{"formula": "tetragonal CaFeRuGe2 (calcium iron ruthenium germanide)", "sg": "I-4m2", "xc": "r²SCAN", "Ca 3d PDOS at E_F (states/eV/Ca atom)": 0.19, "Fe 3d PDOS at E_F (states/eV/Fe atom)": 0.58, "Ru 4d PDOS at E_F (states/eV/Ru atom)": 0.62, "Ge 4s PDOS at E_F (states/eV/Ge atom)": 0.025, "Ge 4p PDOS at E_F (states/eV/Ge atom)": 0.16}
{"formula": "monoclinic ScBiGa4Al2N8", "sg": "Pm", "xc": "rSCAN", "remark": "doubtful", "CBM effective mass [m_0]": 0.65}
{"formula": "Au4Cd3Zn", "sg": "Im-3m", "xc": "r²SCAN, from the Fermi surface", "mean intraband plasma frequency [eV]": 8.75}
{"formula": "orthorhombic Ag4AuAl intermetallic", "sg": "Cmmm", "xc": "r²SCAN", "Im ε_inter at ħω = 3 eV": 5.3, "Im ε_inter at ħω = 5 eV": 4.1}
{"formula": "monoclinic Y2(CN2)3", "sg": "C2/m", "xc": "r²SCAN", "clamped-ion dielectric permittivity ε(∞)": 4.21, "ε_0 − ε_∞": 6.46, "optical index n": 2.05, "optical anisotropy Δn": 0.678, "sub-bandgap reflectance": 0.119, "high-frequency polarizability α_∞ [Å³ per formula unit]": 17.3}
{"formula": "triclinic C24H32CuN4O6", "sg": "P-1", "xc": "r²SCAN+rVV10", "average volume of nitrogen atoms by Bader partitioning [Å³]": 13.6, "average volume of hydrogen atoms by Bader partitioning [Å³]": 5.8, "average volume of copper atoms by Bader partitioning [Å³]": 11.7, "average volume of carbon atoms by Bader partitioning [Å³]": 9.1, "average volume of oxygen atoms by Bader partitioning [Å³]": 17.5}
{"formula": "Ag2PoBr8", "sg": "C2/m", "xc": "r²SCAN+rVV10", "nearest-neighbour Br–Br distance [Å]": 2.38, "Ag–Br nearest-neighbor distance [Å]": 2.61, "Po–Br nearest-neighbor distance [Å]": 2.77}
{"formula": "La2Si2O7(001)/tetragonal GeO2(101) stack", "xc": "r²SCAN+rVV10", "minimum atom–atom distance between film and substrate [Å]": 1.85}
{"formula": "monoclinic TlHfSe2Cl", "sg": "P21/m", "xc": "PET-MAD-S 1.6 (machine-learned potential)", "mean atomic volume [Å³ per atom]": 29.1}
{"formula": "a-In2O3", "xc": "r²SCAN+rVV10", "remark": "a learned potential made the glass; this method failed its lab check; its conductivities tend to be low", "κ_AF(600 K) [W m⁻¹ K⁻¹]": 0.899}
{"formula": "orthorhombic Li2V(PO4)F2", "sg": "Pna21", "xc": "r²SCAN+U", "ΔE_f [eV atom⁻¹]": -2.80}
{"formula": "Sc3NiAl3Si2", "sg": "P-62m", "xc": "r²SCAN", "shear modulus G [GPa]": 85.5, "elastic modulus [GPa]": 205, "ν": 0.20, "mass per unit volume [g/cm^3]": 3.71, "bulk modulus [GPa]": 114, "universal elastic anisotropy index": 0.23}